- tetragonal Ta₂WPt (P4/nmm, #129): r2SCAN volume of the conventional unit cell (8 atoms) 134.2 Å³, volume per atom 16.78 Å³
- cubic MgRhCuGa (F4̄3m, #216): HSE12s unit cell volume 224.3 Å³, number of formula units Z 4
- C14H14N4Se6 (P-1): rVV10 conventional cell volume (Z = 1) 438.2 Å³, volume per atom 11.53 Å³
- stannite Cu2CdGeSe4 (I-42m): r2SCAN unit-cell volume 369.3 Å³, number of atoms in the cell 16